{"compound": "orthorhombic K2CuCl3", "space_group": "Pnma", "method": "r²SCAN+rVV10 shifted to the HSE06 gap", "long-wavelength refractive index": 1.68, "ion-clamped dielectric constant": 2.82, "real part of the complex refractive index at 589 nm": 1.70, "double refraction at long wavelengths": 0.027, "optical birefringence at 589 nm": 0.034, "V-number": 39}
{"compound": "orthorhombic LiCe3S6", "space_group": "Cmc2_1", "method": "r²SCAN shifted to the HSE06 gap", "long-wavelength refractive index": 3.40, "ion-clamped dielectric constant": 11.6, "real part of the complex refractive index at 589 nm": 3.13, "double refraction at long wavelengths": 1.383, "optical birefringence at 589 nm": 0.259, "threshold energy for direct absorption of 1 per micrometer [eV]": 0.53}
{"compound": "triclinic C14H14CoN2O4", "space_group": "P-1", "method": "r²SCAN+rVV10 shifted to the HSE06 gap", "long-wavelength refractive index": 1.75, "ion-clamped dielectric constant": 3.07, "real part of the complex refractive index at 589 nm": 1.82, "double refraction at long wavelengths": 0.384, "optical birefringence at 589 nm": 0.499, "V-number": 11}
{"compound": "monoclinic Sr6SeS5", "space_group": "C2/m", "method": "r²SCAN+rVV10 shifted to the HSE06 gap", "long-wavelength refractive index": 2.09, "ion-clamped dielectric constant": 4.38, "real part of the complex refractive index at 589 nm": 2.17, "double refraction at long wavelengths": 0.000, "optical birefringence at 589 nm": 0.000, "V-number": 18}